Compound, Space group, Theory, Result
RbBiCl4, #13, r2SCAN+rVV10, cell volume V (Z = 2) 385.0 Å³
ordered InP0.25As0.75, #12, r2SCAN+SOC, cell volume 358.2 Å³; number of atoms in the cell 16; volume per atom 22.39 Å³
Cd6S5Se, #156, PET-MAD-S 1.6+D3(BJ) (machine-learned potential), unit cell volume 305.9 Å³; number of formula units Z 1
Cs2LiGaCl6, #225, DFT-PBEsol, volume of the conventional unit cell (Z = 4) 1008 Å³; volume per atom 25.21 Å³